Calculated properties

Formula  Space group  System  Functional  Remark  Result
monoclinic H2Ti6O13  C2/m  neutral oxygen-site vacancy (site 4 of 7), 42-atom cell  DFT (PBEsol)  -  net magnetic moment of the simulation cell (spin only) 2 μB; highest spin moment of any atom 0.315 μB
cubic HfFe4Pt  F-43m  neutral platinum-site vacancy, 24-atom cell  hybrid DFT (HSE06)  doubtful  net magnetic moment of the simulation cell (spin only) 41.98 μB
wadsleyite (Mg2SiO4)  -  silver-for-silicon substitution, 1 in 8  DFT (PBEsol)  -  net magnetic moment of the simulation cell (spin only) 3 μB; highest spin moment of any atom 0.717 μB
orthorhombic AgCu2PS4  Pmn2_1  palladium-for-copper substitution, 1 in 8  r2SCAN+rVV10  -  net magnetic moment of the simulation cell (spin only) 1 μB; highest spin moment of any atom 0.434 μB
chalcopyrite CuAlS2  -  tellurium-for-aluminum substitution, 1 in 8  PBEsol+D3(BJ)  doubtful  net magnetic moment of the simulation cell (spin only) 0.291 μB; highest spin moment of any atom 0.051 μB
hexagonal Ba2Ag2AsSb  P-6m2  neutral arsenic-site vacancy, 24-atom cell  DFT-LDA  doubtful  net magnetic moment of the simulation cell (spin only) 0.426 μB; highest spin moment of any atom 0.015 μB
FrCuCl3  C2/c  neutral Fr vacancy, 30-atom cell  PBEsol+SOC  doubtful: the moment doesn't fit the electron count, so bands are partly filled on this k-mesh  net magnetic moment of the simulation cell (spin only) 6.832 μB; highest spin moment of any atom 0.582 μB; maximum absolute site-resolved orbital moment m_orb 0.059 μB
Ba2CuTeO6  I4/mmm  Nb substituting for Te, 1 in 4  DFT (r2SCAN)  -  net magnetic moment of the simulation cell (spin only) 5 μB; highest spin moment of any atom 0.810 μB